First-principles data

| Crystal | Symmetry | Theory | Result |
|---|---|---|---|
| Al₅CuMo₂ | P4/mmm | DFT (LDA) | unit-cell volume (Z = 1) 112.8 Å³ |
| Tl₂Ir₃Sc₄ | I4/mmm | DFT (r2SCAN) | unit-cell volume (18 atoms) 350.5 Å³ |
| cadmium(II) sulfide | P6₃/mmc | DFT (PBE) | unit-cell volume 84.71 Å³; number of formula units Z 2 |
| Au2PdSn3 | P-3m1 | DFT (PBEsol) | unit-cell volume (Z = 2) 256.9 Å³; volume per atom 21.41 Å³ |